First-principles data

orthorhombic Cu₂HgSiSe₂S₂ (Fmm2, no. 42), vanadium on the Cu site, in the growth environment that most promotes this defect; r2SCAN with HSE06 band edges (remark: further charges may be stable); defect formation energy E^f for a mid-gap Fermi level: 1.75 eV
monoclinic Mg₂CdSe₃ (Cc, no. 9), interstitial H, in the growth environment that most promotes this defect; r2SCAN+rVV10 with HSE06 band edges; defect formation energy E^f for a mid-gap Fermi level: 1.74 eV
ThNBr (P4/nmm), Br on N's site, in the growth that favours it most; r2SCAN+rVV10 with HSE06 band edges (remark: further charges may be stable); defect formation energy E^f for a mid-gap Fermi level: 1.54 eV
stannite copper zinc silicon sulfide, S vacancy, in the growth environment that most promotes this defect; r2SCAN with HSE06 band edges; defect formation energy E^f for a mid-gap Fermi level: 2.22 eV
Li3HoSb2 (P-3m1), Eu on Ho's site, in the growth that favours it most; r2SCAN with HSE06 band edges (remark: further charges may be stable; Its formation energy is below zero at every Fermi level, so either the crystal takes up this defect in bulk, or a competing phase that would limit it isn't listed); defect formation energy E^f for a mid-gap Fermi level: -0.25 eV
chalcopyrite cadmium tin arsenide (I4̄2d, no. 122), antisite As on the Cd sublattice, in the growth environment that most promotes this defect; r2SCAN+rVV10 with HSE06 band edges (remark: further charges may be stable); defect formation energy E^f for a mid-gap Fermi level: 1.18 eV
monoclinic SrCa₅S₆ (C2/m, no. 12), S vacancy, Wyckoff site 8j, x = 0.24, y = 0.33, z = 0.75, optimal growth conditions for forming the defect; r2SCAN with HSE06 band edges (remark: further charges may be stable); defect formation energy E^f for a mid-gap Fermi level: -0.71 eV
monoclinic Ag₂P₃ (C2/m, no. 12), Si on the P site, most favourable growth environment for this defect, position 4i, (x, y, z) = (0.32, 0, 0.03); r2SCAN with HSE06 band edges; defect formation energy E^f for a mid-gap Fermi level: 0.86 eV
LiSr2(CN2)Br3 (Fd-3m), Li on Sr's site, in the growth that favours it most; r2SCAN with HSE06 band edges (remark: further charges may be stable); defect formation energy E^f for a mid-gap Fermi level: 1.21 eV
orthorhombic BeSiN2 (Pna21), Si on N's site, site 4a at 0.08 0.62 0.37, in the growth that favours it most; r2SCAN with HSE06 band edges (remark: further charges may be stable); defect formation energy E^f for a mid-gap Fermi level: 7.16 eV
cubic lead diselenide (Pa3̄, no. 205), N on the Se site, in the growth environment that most promotes this defect; r2SCAN+rVV10 with HSE06 band edges; defect formation energy E^f for a mid-gap Fermi level: 1.60 eV
monoclinic Li₄Ca₂MgSi₂N₆ (C2/m, no. 12), Eu on the Ca site, in the growth environment that most promotes this defect; r2SCAN with HSE06 band edges; defect formation energy E^f for a mid-gap Fermi level: 0.55 eV
CdAlAsSe (R3m), O on As's site, in the growth that favours it most; r2SCAN+rVV10 with HSE06 band edges; defect formation energy E^f for a mid-gap Fermi level: 3.21 eV
orthorhombic magnesium telluromolybdate (P2₁2₁2, no. 18), Mo vacancy, in the growth environment that most promotes this defect; r2SCAN+rVV10 with HSE06 band edges; defect formation energy E^f for a mid-gap Fermi level: 4.79 eV
orthorhombic Ag₂CdSiS₄ (Pmn2₁, no. 31), antisite Cd on the Ag sublattice, in the growth environment that most promotes this defect; r2SCAN with HSE06 band edges; defect formation energy E^f for a mid-gap Fermi level: 0.44 eV
indium antimonide, antisite In on the Sb sublattice, in the growth environment that most promotes this defect; r2SCAN+rVV10 with HSE06 band edges (remark: further charges may be stable); defect formation energy E^f for a mid-gap Fermi level: 1.31 eV
B3 beryllium telluride, Cu on the Be site, in the growth environment that most promotes this defect; r2SCAN with HSE06 band edges; defect formation energy E^f for a mid-gap Fermi level: -0.10 eV
orthorhombic uranyl chloride (Pnma, no. 62), interstitial H, assuming phase equilibrium with the bulk decomposition products; r2SCAN with HSE06 band edges; defect formation energy E^f for a mid-gap Fermi level: 0.17 eV
tetragonal Be₂TeS (I4̄2d, no. 122), Al on the Be site, in the growth environment that most promotes this defect; r2SCAN with HSE06 band edges; defect formation energy E^f for a mid-gap Fermi level: 0.51 eV
half-Heusler HfCoSb, Ge on the Sb site, in the growth environment that most promotes this defect; r2SCAN with HSE06 band edges; defect formation energy E^f for a mid-gap Fermi level: 0.18 eV
orthorhombic GaAlO₃ (Pna2₁, no. 33), N on the O site, Wyckoff position 4a at (0.02, 0.68, 0.06), chemical potentials most favourable to the defect; r2SCAN with HSE06 band edges; defect formation energy E^f for a mid-gap Fermi level: 2.42 eV
rhombohedral magnesium orthovanadate (R3̄m, no. 166), N on the O site, Wyck. 18h, x/a = 0.15, y/b = 0.85, z/c = 0.58, allowed chemical potentials that minimize the defect's E_f; r2SCAN with HSE06 band edges; defect formation energy E^f for a mid-gap Fermi level: 3.39 eV
cubic magnesium nitride (Ia3̄, no. 206), P on the N site, Wyckoff position 8a at (0, 0, 0), chemical potentials most favourable to the defect; r2SCAN with HSE06 band edges; defect formation energy E^f for a mid-gap Fermi level: 1.77 eV
alpha-Mg3Bi2 (P-3m1), Co on Mg's site, site 2d at 1/3 2/3 0.37, in the growth that favours it most; r2SCAN+rVV10 with HSE06 band edges; defect formation energy E^f for a mid-gap Fermi level: 1.36 eV
AgZnAlF6 (P-31c), interstitial H, in the growth that favours it most; r2SCAN with HSE06 band edges; defect formation energy E^f for a mid-gap Fermi level: 1.91 eV
LiBO2 (I-42d), interstitial H, in the growth that favours it most; r2SCAN with HSE06 band edges; defect formation energy E^f for a mid-gap Fermi level: 3.19 eV
monoclinic YBiSe₃ (P2₁/m, no. 11), Pm on the Bi site, in the growth environment that most promotes this defect; r2SCAN+rVV10 with HSE06 band edges; defect formation energy E^f for a mid-gap Fermi level: 0.12 eV
LaBiCu2O2S2 (P4mm), Zr on La's site, in the growth that favours it most; r2SCAN with HSE06 band edges; defect formation energy E^f for a mid-gap Fermi level: 1.67 eV
monoclinic tritin octafluoride (P2₁/c, no. 14), interstitial H, in the growth environment that most promotes this defect; r2SCAN+rVV10 with HSE06 band edges; defect formation energy E^f for a mid-gap Fermi level: 1.53 eV
monoclinic CaBi₂O₄ (C2/c, no. 15), Cl on the O site, 8f site at (0.1, 0.06, 0.28), most favorable growth conditions for the defect; r2SCAN with HSE06 band edges; defect formation energy E^f for a mid-gap Fermi level: 0.84 eV
orthorhombic Sr₂GaAlSe₅ (Cmc2₁, no. 36), antisite Ga on the Sr sublattice, Wyckoff position 4a at (0, 0.12, 0.38), chemical potentials most favourable to the defect; r2SCAN+rVV10 with HSE06 band edges (remark: further charges may be stable); defect formation energy E^f for a mid-gap Fermi level: 1.35 eV
monoclinic Cu₂CdGeSe₂S₂ (C2, no. 5), Co on the Cu site, in the growth environment that most promotes this defect; r2SCAN with HSE06 band edges (remark: further charges may be stable); defect formation energy E^f for a mid-gap Fermi level: 0.54 eV